First-principles data

ordered Ga0.6Al0.4P0.8Sb0.1As0.1 (Pm) by HSE06 hybrid DFT (remark: doubtful: it includes the strain energy of another functional's geometry) → enthalpy of mixing ΔH_mix from the R3m end members Ga3Al2P4As and Ga3Al2P4Sb 0.918 meV atom⁻¹